Simulation summary

[DFT-LDA] CoCuO4 in Amm2: volume of the unit cell = 102.7 Å³, number of formula units Z = 2
[r²SCAN] CoSn2Si2 in P-4m2: volume of the unit cell (5 atoms) = 90.85 Å³
[CHGNet 0.3.0 (machine-learned potential)] HfN in P6_3/mmc: volume of the unit cell (Z = 2) = 46.66 Å³
[GGA-PBEsol] CsMnCl3 in R3m: volume of the unit cell (hexagonal axes) = 1191 Å³, number of atoms in the cell = 45
[GGA-PBE] Sn3GeSi8 in Cm: volume of the unit cell (Z = 2) = 589.5 Å³
[MACE-MPA-0 (machine-learned potential)] rutile MnF2 in P42/mnm: volume of the unit cell (6 atoms) = 83.63 Å³, volume per atom = 13.94 Å³
[r²SCAN] Ba2Mg3Ag2 in C2/m: volume of the unit cell (Z = 2) = 420.6 Å³
[r²SCAN] Pb2GeS3 in Amm2: volume of the unit cell = 585.6 Å³, number of formula units Z = 4, volume per atom = 24.40 Å³
[r²SCAN] LuNiP in Pnma: volume of the unit cell (12 atoms) = 180.2 Å³
[r²SCAN] Y2FeNiC in P4/mmm: volume of the unit cell = 88.15 Å³, number of formula units Z = 1
[r²SCAN] Nb9Mo in P2_1/m: volume of the unit cell (20 atoms) = 354.8 Å³
[MACE-MPA-0 (machine-learned potential)] Ti2CuAl3 in P-6m2: volume of the unit cell = 90.38 Å³, number of formula units Z = 1